DFT results

GaGe2Bi (space group I-42d, No. 122), (110) surface plane, 6.4 Å film by WC → workfunction 4.44 eV
LaZn5 (space group Cmmm) by r²SCAN → ρλ product along the least favorable axis 16.7 ×10⁻¹⁶ Ω m²
Fe4EuKP4 (space group P4/mmm, No. 123) by r²SCAN → EFG tensor eigenvalue Vzz for K -1.32 ×10²¹ V/m², EFG asymmetry parameter η at the K site 0.01, size of the K NMR quadrupolar coupling CQ 1.93 MHz, maximum potassium nuclear quadrupole resonance (NQR) frequency 0.965 MHz, EFG tensor eigenvalue Vzz for Eu -3.22 ×10²¹ V/m², EFG asymmetry parameter η at the Eu site 0.12
trivanadium tetrasulfide (V3S4) (space group C2/m, No. 12) by r²SCAN → formation enthalpy -1.30 eV/atom
ZnPt3V2 (space group P4/mmm, No. 123), +0.75% uniaxial strain along [001] by r²SCAN → lattice constant a 2.723 Å, unit-cell parameter c 11.42 Å, theoretical density 14.76 g/cm^3, ⟨dNN⟩ 2.686 Å, shortest Pt–neighbor distance in the first coordination shell 2.668 Å, longest Pt bond length in the first coordination shell 2.730 Å
TiCoBi2O6 (space group R3, No. 146) by r2SCAN+U → stiffness coefficient c15 6.1 GPa
sapphire (alumina), C atom occupying an Al lattice site paired with a vacant O site by HSE06 (remark: a lower state of C_Al–v_O(+4) may be missing; C_Al–v_O(+4) may not be converged; C_Al–v_O can rearrange into a lower defect) → net magnetic moment of the defect with charge +4 1 μ_B
SnTiF6 (space group P2/c, No. 13) by r2SCAN+rVV10 → atomic volume 15.4 Å³ per atom
Al4Ga3Ag (space group Imm2, No. 44) by r²SCAN → CIE L* 95, colour parameter a* 0.00, b* 0.00, C*ab 0.00
Mo2C(101)/Rb2TeCl6(111) interface by r2SCAN+rVV10 → minimum distance across the interface d_min 2.46 Å, interfacial dipole -0.54 eV
Pd6VMg (space group P4/mmm, No. 123) by r²SCAN → closest Pd–Pd contact distance 2.71 Å, shortest V–Pd bond length 2.71 Å, shortest Mg–Pd bond length 2.76 Å
CrMo3Ru2 (space group R-3m), +2.4% biaxial strain in the (11-20) plane, other dimensions held by TM → theoretical band gap Eg 0.00 eV
Au5PdCa6 (space group Cmmm, No. 65) by r²SCAN → bulk modulus B 56 GPa
Os3V2 (space group I4/mmm, No. 139) by PBEsol → softest optical mode frequency at q = 0 (negative if unstable) 61.10 cm^-1
1L-GeS/Ni(100) interface by r2SCAN+rVV10 with HSE06 band edges (remark: the sheet didn't stay whole; this method failed a lab check: a barrier's change between two contacts, against spectra) → n-type barrier height 1.219 eV, p-type barrier height 1.18 eV
Zn(0001)/SrHfO3(001) (orthorhombic perovskite structure) interface by r2SCAN+rVV10 with HSE06 band edges → n-type barrier height 1.94 eV